Simulation summary

film of Na (100) on KF (100) by r²SCAN+rVV10 (remark: this method failed a lab check: work of separation) => interfacial work of separation 0.180 J m⁻²